Simulation summary

| Crystal | Symmetry | Case | Functional | Remark | Result |
|---|---|---|---|---|---|
| CuCdSi3As5 | P1 | no spin | r²SCAN+rVV10 | - | computed band gap 0.6 eV |
| monoclinic Pd-In-Al compound Pd3InAl | P21/m, monoclinic | - | r2SCAN meta-GGA | - | volume 16 Å³/atom |
| orthorhombic Ca2CdSbBi | Cmc21, orthorhombic | - | HSE06 hybrid DFT | - | computed smallest direct gap 0.651 eV |
| triclinic Se2F | P1, triclinic | - | r²SCAN+rVV10 | - | mean electron mass 0.71 m_e |
| tetragonal TbFe4Al9Si6 (terbium iron aluminum silicide) | P42/nmc, tetragonal | - | r2SCAN meta-GGA | - | mean Bader charge (Tb) 1.44 e; mean Bader charge (Fe) -2.52 e; mean Bader charge (Al) 1.61 e; mean Bader charge (Si) -0.98 e |
| monoclinic Li2HoSbS4 | P2/m, monoclinic | - | r²SCAN shifted to the HSE06 gap | 4f levels left out | computed onset above band gap 0.47 eV; onset of direct absorption at 10 per μm 3.14 eV; direct absorption at 589 nm 0.00 per μm; efficiency of an ideal solar cell 0.5 μm thick by direct absorption 9.6 % |
| monoclinic Ta-Au compound TaAu5 | C2/m, monoclinic | at 3 gigapascals | GGA-PBEsol | - | lowest optical phonon at the zone centre (negative if imaginary) 47.00 cm⁻¹ |
| HfZn2Ge2 | Cmcm | - | r2SCAN meta-GGA | - | volume 16 Å³/atom |
| orthorhombic BiMg30NiO32 (bismuth magnesium nickel oxide) | Pmmm, orthorhombic | - | r²SCAN+U | - | quadrupole coupling size (Ni) 112 MHz; highest NQR line (Ni) 56.0 MHz |
| kesterite Ag2ZnGeS4 | I-4 | S vacancy | r²SCAN with HSE06 band edges | - | unpaired electrons (charge +2) 0.00; unpaired electrons (charge +1) 1; unpaired electrons (charge 0) 0.00 |
| Y2RhGa3 | Cm | - | r2SCAN meta-GGA | - | states at the Fermi level 0.58 per eV per atom |
| orthorhombic copper sesquioxide | Cmmm, orthorhombic | - | r2SCAN meta-GGA | - | Curie Weiss temperature 296 K |
| alpha-quartz SiO2 | P3221 | As on Si's site next to Mg on Si's site | PBE0 | - | binding energy (positive if they attract) (As_Si(+1) + Mg_Si(-1) → As_Si–Mg_Si(0)) 1.75 eV; binding energy (positive if they attract) (As_Si(+1) + Mg_Si(-2) → As_Si–Mg_Si(-1)) 2.66 eV |
| tetragonal germanium disulphide | P42/nmc, tetragonal | +2% [001] uniaxial strain | r²SCAN0 | - | computed smallest direct gap 3.604 eV |
| orthorhombic Cd2ZnSe3 (cadmium zinc selenide) | Imm2, orthorhombic | - | G₀W₀@r²SCAN (with r²SCAN's spin-orbit coupling added) | - | computed least direct gap by G0W0 with spin-orbit coupling 1.82 eV; computed excess of the least direct gap over the band gap by G0W0 with spin-orbit coupling 0.00 eV |
| spinel dizinc stannate | Fd-3m, cubic | - | HSE06 hybrid DFT | - | computed band gap 2.4 eV |
| tetragonal Cs4Zr6BBr17 | P-421m, tetragonal | - | r²SCAN+rVV10 | - | energy of formation -1.8 eV/atom |
| Nb1.75Ta0.25O5 | C2/c, monoclinic | random alloy | HSE06 hybrid DFT | - | gaps to the conduction edge at other points (near k = (0.17, 0.44, −0.08)) 4.21 eV; gaps to the conduction edge at other points (zone-boundary point k = (0.5, 0.5, 0)) 4.26 eV; gaps to the conduction edge at other points (near k = (0, 0.56, 0)) 4.26 eV; gaps to the conduction edge at other points (zone-boundary point k = (1, 0, 0)) 4.36 eV |
| Nb2CrRh | P4/mmm | - | r2SCAN meta-GGA | - | electrons per atom (filled shells, Nb 4d) 4.1; band centre from the Fermi level (filled shells, Nb 4d) -2.85 eV; electrons per atom (filled shells, Cr 3d) 5.2; band centre from the Fermi level (filled shells, Cr 3d) -1.88 eV; electrons per atom (filled shells, Rh 4d) 8.2; band centre from the Fermi level (filled shells, Rh 4d) -3.52 eV |
| rhombohedral ordered In0.5Al0.5As | R3m, rhombohedral | - | r²SCAN and r²SCAN+rVV10 | signs depend on the cell's orientation | ions' part of the Pockels coefficient (r33) 0.78 pm/V; ions' part of the Pockels coefficient (r22) -0.56 pm/V; ions' part of the Pockels coefficient (r51) -0.28 pm/V; ions' part of the Pockels coefficient (r13) -0.51 pm/V |
| cubic ordered Mg0.25Cd0.75Te | P-43m, cubic | electrons | r²SCAN+SOC | - | highest power factor over relaxation time (300 K) 1.4 ×10¹⁰ W/(m K² s); highest power factor over relaxation time (600 K) 3.8 ×10¹⁰ W/(m K² s); highest power factor over relaxation time (900 K) 7.3 ×10¹⁰ W/(m K² s) |
| trigonal ordered Ge0.25Si0.75O2 | P3221, trigonal | P incorporated on the Si sublattice (P_Si), on the 3a site at (0.73, 0, 2/3) | HSE06 hybrid DFT | - | transition level above valence band (+1/-1) 5.23 eV; transition level below conduction band (+1/-1) 1.74 eV |
| Mg2Ge(110) [Fm-3m]/CuAlS2(110) [I-42d], lattice match 2 | - | - | r²SCAN+rVV10 with HSE06 band edges | - | valence offset (film less substrate) 1.09 eV; conduction offset (film less substrate) -1.63 eV |
| tetragonal Ca-Mg compound Ca5Mg | P4/mmm, tetragonal | - | r2SCAN meta-GGA | - | energy of formation 0.0 eV/atom |
| Cs2SrNb2O7 | C2/m | - | r2SCAN meta-GGA | - | electron mass (along a) 0.37 m_e; electron mass (along b) 0.41 m_e |
| cubic Ra2PdAmO6 (radium palladium americium oxide) | Fm-3m, cubic | - | r2SCAN meta-GGA | - | site moments (Pd) 0.17 μB; site moments (Am) 4.48 μB; site moments (O) -0.04 μB |
| LiAc(CO3)2 | C2/c | - | r2SCAN meta-GGA | - | elastic constant (C44) 43.2 GPa; elastic constant (C55) 43.5 GPa; elastic constant (C66) 47.4 GPa; elastic constant (C15) 19.6 GPa; elastic constant (C25) 7.5 GPa; elastic constant (C35) 18.6 GPa |
| In0.625Al0.375As0.8125Sb0.1875/In0.875Ga0.125As on In0.875Ga0.125As(001) | - | - | HSE06+SOC | - | electron barrier from the first layer into the second -0.503 eV; hole barrier from the first layer into the second 0.006 eV; computed first layer's gap 0.838 eV; computed second layer's gap 0.341 eV |
| rhombohedral Li4CaAs2 (lithium calcium arsenide) | R-3m, rhombohedral | - | optB88-vdW | - | volume 18 Å³/atom |
| HgGeSe | Pmn21 | (100) surface, 9.7 Å film | HISS | - | surface electron affinity 4.2 eV |
| tetragonal LuScV2O8 (lutetium scandium vanadium oxide) | I-4m2, tetragonal | - | HSE06+BSE | doubtful | binding energy of the lowest direct exciton 0.757 eV; refractive index at 589 nm with excitons 2.241 |
| monoclinic Ni-Rh-Ga compound NiRh6Ga | C2/m, monoclinic | - | r2SCAN meta-GGA | - | shear modulus 111 GPa; Young's modulus 290 GPa; Poisson ratio 0.31; density 11.5 g/cm³; hydrostatic bulk modulus 248 GPa; universal anisotropy index 0.56 |